First-principles data

Calculations on elemental silver (-3% (001) biaxial strain) with DFT-PBEsol yield a mass density of 10.94 g/cm^3, a ⟨dNN⟩ of 2.780 Å, a shortest Ag–neighbor distance in the first coordination shell of 2.780 Å, a maximum first-shell bond length around silver of 2.890 Å and an out-of-plane strain normal to (001) of 4.543 %. In the lab, unstrained Ag (cubic close-packed, Fm-3m) shows a density of 10.5 g/cm³.
With optB86b-vdW, we obtain for (H3O)Cl·H2O (space group Pm) a mass density of 1.41 g/cm^3 and an energy above the lowest-energy combination of other phases of 16 meV per atom. Experimentally, HCl(H2O)2 (solid, P21/c) has a density of 1.46 g/cm³.
Calculations on CaPdIn2 (space group Cmcm, no. 63) with DFT-r2SCAN yield a mass density of 6.87 g/cm^3, an energy above the lowest-energy combination of other phases of -52 meV per atom, a cohesive energy of 3.46 eV/atom and a N(EF) of 0.39 per eV per atom.
With DFT-r2SCAN, we obtain for sodium tantalum oxide (space group R3c, no. 161) a mass density of 7.07 g/cm^3 and a cohesive energy of 6.41 eV/atom. Measurements on NaTaO3 (perovskite type, Pnma) find a density of 7.119 g/cm³ (X-ray cell volume).
Calculations on lithium hexafluoroferrate(III) (space group P-31c, no. 163) with r2SCAN+U yield a mass density of 3.07 g/cm^3.
With DFT-PBE, we obtain for PdHgCd2 (space group I4/mmm) a mass density of 11.27 g/cm^3, an energy above the lowest-energy combination of other phases of 70 meV per atom, a cohesive energy of 1.50 eV/atom and a N(EF) of 0.30 per eV per atom.
Calculations on Ag2RhSnSe4 (space group P2/m, no. 10) with DFT-r2SCAN yield a mass density of 7.44 g/cm^3, a cohesive energy of 3.37 eV/atom and a N(EF) of 0.31 per eV per atom.
Calculations on TbGa2 (space group P6/mmm, no. 191) with DFT-r2SCAN yield a mass density of 7.93 g/cm^3, an energy above the lowest-energy combination of other phases of -81 meV per atom and a N(EF) of 0.36 per eV per atom.